According to r²SCAN shifted to the HSE06 gap + SOC, Ba2AcPaAs4 (space group P2/m) has a calculated absorption onset relative to the band gap of 0.32 eV, a photon energy hν at the 10 per micron onset of direct absorption of 1.26 eV, a direct absorption coefficient at 589 nm of 28 per μm and a photovoltaic efficiency limit of a 0.5 μm film from direct optical transitions of 10.6 %.
At the r²SCAN+rVV10 shifted to the HSE06 gap level, triclinic PdSe₆Br₂ (space group P1̄) shows a calculated absorption onset relative to the band gap of 0.38 eV, a photon energy hν at the 10 per micron onset of direct absorption of 2.55 eV, a direct absorption coefficient at 589 nm of 3.3 per μm and a photovoltaic efficiency limit of a 0.5 μm film from direct optical transitions of 20.3 %.
At the r²SCAN+rVV10 shifted to the HSE06 gap level, tetragonal rubidium potassium magnesium arsenide RbKMg₂As₂ (space group P4mm) shows a calculated absorption onset relative to the band gap of 0.12 eV, a photon energy hν at the 10 per micron onset of direct absorption of 3.03 eV, a direct absorption coefficient at 589 nm of 1.7 per μm and a photovoltaic efficiency limit of a 0.5 μm film from direct optical transitions of 20.2 %.
At the r²SCAN+U shifted to the HSE06 gap level, triclinic MgMn₅Ti(PO₄)₆ (space group P1) shows a calculated absorption onset relative to the band gap of 0.08 eV, a direct absorption coefficient at 589 nm of 0.00 per μm and a photovoltaic efficiency limit of a 0.5 μm film from direct optical transitions of 13.9 %.
According to r²SCAN shifted to the HSE06 gap, tetragonal SrZnPH (space group P4/nmm) has a calculated absorption onset relative to the band gap of 1.28 eV, a photon energy hν at the 10 per micron onset of direct absorption of 3.46 eV, a direct absorption coefficient at 589 nm of 0.19 per μm and a photovoltaic efficiency limit of a 0.5 μm film from direct optical transitions of 7.2 %.
According to r²SCAN+rVV10 shifted to the HSE06 gap, Rb3LiPu2Se6 (space group C2/m) has a calculated absorption onset relative to the band gap of 0.17 eV, a photon energy hν at the 10 per micron onset of direct absorption of 1.46 eV, a direct absorption coefficient at 589 nm of 24 per μm and a photovoltaic efficiency limit of a 0.5 μm film from direct optical transitions of 28.7 %.
At the r²SCAN+rVV10 shifted to the HSE06 gap level, monoclinic potassium actinium neptunium selenide K₂AcNpSe₄ (space group P2/m) shows a calculated absorption onset relative to the band gap of 0.03 eV, a photon energy hν at the 10 per micron onset of direct absorption of 2.81 eV, a direct absorption coefficient at 589 nm of 1.2 per μm and a photovoltaic efficiency limit of a 0.5 μm film from direct optical transitions of 20.0 %.
According to r²SCAN shifted to the HSE06 gap, Li2CaNpS4 (space group I-4m2) has a calculated absorption onset relative to the band gap of 0.06 eV, a photon energy hν at the 10 per micron onset of direct absorption of 3.29 eV, a direct absorption coefficient at 589 nm of 0.00 per μm and a photovoltaic efficiency limit of a 0.5 μm film from direct optical transitions of 13.8 %.
According to r²SCAN+rVV10 shifted to the HSE06 gap, monoclinic rubidium mercury telluride Rb₂Hg₃Te₂ (space group C2/m) has a calculated absorption onset relative to the band gap of 0.17 eV, a photon energy hν at the 10 per micron onset of direct absorption of 1.49 eV, a direct absorption coefficient at 589 nm of 24 per μm and a photovoltaic efficiency limit of a 0.5 μm film from direct optical transitions of 19.3 %.
According to r²SCAN+rVV10 shifted to the HSE06 gap, rhombohedral Cd₅Te₄S (space group R3m) has a calculated absorption onset relative to the band gap of 0.08 eV, a photon energy hν at the 10 per micron onset of direct absorption of 2.96 eV, a direct absorption coefficient at 589 nm of 3.4 per μm and a photovoltaic efficiency limit of a 0.5 μm film from direct optical transitions of 29.0 %.
According to r²SCAN+rVV10 shifted to the HSE06 gap, monoclinic Ce₄Te₃S₄ (space group C2/m) has a calculated absorption onset relative to the band gap of 0.37 eV, a photon energy hν at the 10 per micron onset of direct absorption of 3.83 eV, a direct absorption coefficient at 589 nm of 0.00 per μm and a photovoltaic efficiency limit of a 0.5 μm film from direct optical transitions of 6.8 %.
According to r²SCAN shifted to the HSE06 gap, orthorhombic Sr₂TaO₃N (space group Cmcm) has a calculated absorption onset relative to the band gap of 0.00 eV, a photon energy hν at the 10 per micron onset of direct absorption of 4.23 eV and a photovoltaic efficiency limit of a 0.5 μm film from direct optical transitions of 22.4 %.